Simulation summary

We ran r2SCAN with HSE06 band edges on Li on Zn's site in BiZn2VO6 in P-1 (site 2i at 0.28 0.39 0.67) and found that its emission linewidth at 300 K for electron capture by the 0 charge state is 0.57 eV. We ran r2SCAN+rVV10 with HSE06 band edges on N(S) in SrS3 in Aea2 (Wyckoff site 8b, x = 0.14, y = 0.17, z = 0.64) (remark: further charges may be stable) and found that its emission linewidth at 300 K for electron capture by the 0 charge state is 0.40 eV. We ran r2SCAN with HSE06 band edges on Ge vacancy in chalcopyrite ZnGeP2 in I-42d (remark: further charges may be stable) and found that its emission linewidth at 300 K for electron capture by the +1 charge state is 0.33 eV. We ran r2SCAN with HSE06 band edges on N(S) in GaMg2AgS4 in I-42m (remark: further charges may be stable) and found that its emission linewidth at 300 K for electron capture by the 0 charge state is 0.36 eV. When interstitial C in 4H-SiC in P63mc is calculated with DFT-HSE06, the emission linewidth at 300 K for electron capture by the +1 charge state is 0.56 eV. We ran r2SCAN with HSE06 band edges on Sn(Te) in TeSeO4 in Cc (remark: further charges may be stable) and found that its spectral width of the emission at T = 300 K (h⁺ capture, initial q = -2) is 0.66 eV. We ran r2SCAN with HSE06 band edges on Cd vacancy in CdGaPS in R3m (remark: further charges may be stable) and found that its emission linewidth at 300 K for electron capture by the -1 charge state is 0.41 eV. When O(N) in BaSiN2 in Cmce (Wyckoff position 8f (0, 0.1, 0.42)) is calculated with r2SCAN with HSE06 band edges, the spectral width of the emission at T = 300 K (h⁺ capture, initial q = -1) is 0.64 eV. We ran r2SCAN with HSE06 band edges on N(O) in ErKO2 in R-3m and found that its emission linewidth at 300 K for electron capture by the 0 charge state is 0.62 eV. When N(O) in post-perovskite MgGeO3 in Cmcm (Wyckoff position 8f (0, 0.37, 0.56)) is calculated with r2SCAN with HSE06 band edges, the spectral width of the emission at T = 300 K (h⁺ capture, initial q = -1) is 0.75 eV. When Zn(i) in α-Si3N4 is calculated with DFT-HSE06, the emission linewidth at 300 K for electron capture by the +2 charge state is 0.67 eV. We ran r2SCAN with HSE06 band edges on interstitial H in ScVO4 in Cmcm and found that its spectral width of the emission at T = 300 K (h⁺ capture, initial q = 0) is 0.80 eV. We ran r2SCAN with HSE06 band edges on Zr(Sc) in TiSc2CaO6 in R3 (3a site at (0, 0, 0.22)) (remark: further charges may be stable) and found that its spectral width of the emission at T = 300 K (h⁺ capture, initial q = 0) is 0.67 eV. We ran r2SCAN with HSE06 band edges on Va(P) in chalcopyrite Ga2AsP (remark: further charges may be stable) and found that its emission linewidth at 300 K for electron capture by the +1 charge state is 0.33 eV. When N on Se's site in TlPt2Se3 in P-3m1 is calculated with r2SCAN with HSE06 band edges, the spectral width of the emission at T = 300 K (h⁺ capture, initial q = -1) is 0.26 eV. We ran r2SCAN with HSE06 band edges on Ta(i) in Dion–Jacobson Ta3Ba2CsO10 (remark: further charges may be stable) and found that its spectral width of the emission at T = 300 K (h⁺ capture, initial q = +4) is 0.64 eV.